Simulation summary

Calculations on Cs3AlF6 (R-3) with r2SCAN yield a net magnetization of 0.00 μ_B/atom. Calculations on Li$_{3}$BiTe$_{3}$ (lithium bismuth telluride) (R$\bar{3}$, No. 148) with r2SCAN+rVV10 yield a net magnetization of 0.00 μ_B/atom. Calculations on Rb$_{2}$AuBi intermetallic (Cmcm, No. 63) with r2SCAN yield a net magnetization of 0.00 μ_B/atom. Calculations on TaRhB (Pnma) with PBE yield a net magnetization of 0.00 μ_B/atom. With r2SCAN+rVV10, we obtain for SrIn$_{4}$I$_{6}$ (strontium indium iodide) (P4/mnc, No. 128) a net magnetization of 0.00 μ_B/atom. Calculations on potassium tetrahydridoborate (P4$_{2}$/nmc, No. 137) with r2SCAN yield a net magnetization of 0.00 μ_B/atom. With PBE, we obtain for SrCu$_{2}$Al intermetallic (R$\bar{3}$m, No. 166) a net magnetization of 0.00 μ_B/atom. Calculations on KZnSn (P4/nmm) with r2SCAN yield a net magnetization of 0.00 μ_B/atom. With r2SCAN+rVV10, we obtain for ordered Ba$_{0.5}$Sr$_{1.5}$Pt (P$\bar{4}$m2, No. 115) a net magnetization of 0.00 μ_B/atom. Calculations on SmZn3N3 (R3m) with r2SCAN (remark: 4f moments left out) yield a net magnetization of 0.00 μ_B/atom. Calculations on Zr2Be2GeSi (P-6m2) with r2SCAN+rVV10 yield a net magnetization of 0.00 μ_B/atom. With r2SCAN, we obtain for MgZn2-type ThMn$_{2}$ a net magnetization of 0.05 μ_B/atom.